Calculated properties

DFT-r2SCAN run on Au₈Ni₄Sr [I4/mmm] finished: field gradient Vzz (Sr) = 1.24 ×10²¹ V/m², field gradient's asymmetry (Sr) = 0.13, quadrupole coupling size (Sr) = 9.18 MHz, highest NQR line (Sr) = 1.53 MHz
DFT-r2SCAN run on La4ZnIn3 [P4/mmm] finished: field gradient Vzz (Zn) = 2.39 ×10²¹ V/m², field gradient's asymmetry (Zn) = 0.00, quadrupole coupling size (Zn) = 7.06 MHz, highest NQR line (Zn) = 2.12 MHz
DFT-r2SCAN run on BiLiP₂O₇ [P2₁] finished: field gradient Vzz (Li) = -0.113 ×10²¹ V/m², field gradient's asymmetry (Li) = 0.75, quadrupole coupling size (Li) = 0.109 MHz, highest NQR line (Li) = 0.059 MHz, field gradient Vzz (Bi) = -19.8 ×10²¹ V/m², field gradient's asymmetry (Bi) = 0.51
r2SCAN+rVV10 run on Pa₃ScK₄Te₈ [R-3m] finished: field gradient Vzz (Sc) = -0.56 ×10²¹ V/m², field gradient's asymmetry (Sc) = 0.00, quadrupole coupling size (Sc) = 2.99 MHz, highest NQR line (Sc) = 0.642 MHz
r2SCAN+U+rVV10 run on MnAgRbCl₄ [P2₁/m] finished: field gradient Vzz (Mn) = 2.86 ×10²¹ V/m², field gradient's asymmetry (Mn) = 0.91, quadrupole coupling size (Mn) = 22.8 MHz, highest NQR line (Mn) = 6.13 MHz
r2SCAN+rVV10 run on C10H10N8Ni [P-1] finished: field gradient Vzz (Ni) = -2.95 ×10²¹ V/m², field gradient's asymmetry (Ni) = 0.21, quadrupole coupling size (Ni) = 11.6 MHz, highest NQR line (Ni) = 5.82 MHz
DFT-r2SCAN run on NiSrS₂ [P4/nmm] finished: field gradient Vzz (Sr) = 3.22 ×10²¹ V/m², field gradient's asymmetry (Sr) = 0.04, quadrupole coupling size (Sr) = 23.8 MHz, highest NQR line (Sr) = 3.96 MHz, field gradient Vzz (Ni) = -3.83 ×10²¹ V/m², field gradient's asymmetry (Ni) = 0.08
DFT-r2SCAN run on Yb₅Ge₃ [P6₃/mcm] finished: field gradient Vzz (Ge) = 6.95 ×10²¹ V/m², field gradient's asymmetry (Ge) = 0.17, quadrupole coupling size (Ge) = 33.0 MHz, highest NQR line (Ge) = 5.48 MHz
DFT-r2SCAN run on SnNiSr [P4/nmm] finished: field gradient Vzz (Sr) = 0.41 ×10²¹ V/m², field gradient's asymmetry (Sr) = 0.00, quadrupole coupling size (Sr) = 3.04 MHz, highest NQR line (Sr) = 0.507 MHz, field gradient Vzz (Ni) = -0.10 ×10²¹ V/m², field gradient's asymmetry (Ni) = 0.00
DFT-r2SCAN run on Zn₅Rh₄Mn [C2/m] finished: field gradient Vzz (Mn) = 2.43 ×10²¹ V/m², field gradient's asymmetry (Mn) = 0.27, quadrupole coupling size (Mn) = 19.4 MHz, highest NQR line (Mn) = 5.73 MHz
DFT-r2SCAN run on Pd₆NiCo₂ [Fmmm] finished: field gradient Vzz (Co) = -4.34 ×10²¹ V/m², field gradient's asymmetry (Co) = 0.37, quadrupole coupling size (Co) = 44.0 MHz, highest NQR line (Co) = 9.31 MHz, field gradient Vzz (Ni) = -1.82 ×10²¹ V/m², field gradient's asymmetry (Ni) = 0.19
DFT-r2SCAN run on ScCuBi₂S₅ [Cmc2₁] finished: field gradient Vzz (Cu) = -0.97 ×10²¹ V/m², field gradient's asymmetry (Cu) = 0.38, quadrupole coupling size (Cu) = 5.17 MHz, highest NQR line (Cu) = 2.65 MHz, field gradient Vzz (Sc) = 1.03 ×10²¹ V/m², field gradient's asymmetry (Sc) = 0.09
r2SCAN+U run on PtNiAgO₄ [Imma] finished: field gradient Vzz (Ag) = 2.72 ×10²¹ V/m², field gradient's asymmetry (Ag) = 0.81, field gradient Vzz (Ni) = 1.76 ×10²¹ V/m², field gradient's asymmetry (Ni) = 0.88, quadrupole coupling size (Ni) = 6.91 MHz, highest NQR line (Ni) = 3.87 MHz
r2SCAN+rVV10 run on K₈As₂Po [Immm] finished: field gradient Vzz (As) = -4.17 ×10²¹ V/m², field gradient's asymmetry (As) = 0.16, quadrupole coupling size (As) = 31.4 MHz, highest NQR line (As) = 15.8 MHz, field gradient Vzz (Po) = 14.7 ×10²¹ V/m², field gradient's asymmetry (Po) = 0.25
DFT-r2SCAN run on Ga₃CrMg₂ [Cmcm] finished: field gradient Vzz (Mg) = -0.53 ×10²¹ V/m², field gradient's asymmetry (Mg) = 0.78, quadrupole coupling size (Mg) = 2.56 MHz, highest NQR line (Mg) = 0.700 MHz, field gradient Vzz (Cr) = -1.00 ×10²¹ V/m², field gradient's asymmetry (Cr) = 0.21
DFT-r2SCAN run on Al₉Rh₂Sc₃ [Immm] finished: field gradient Vzz (Rh) = -5.73 ×10²¹ V/m², field gradient's asymmetry (Rh) = 0.65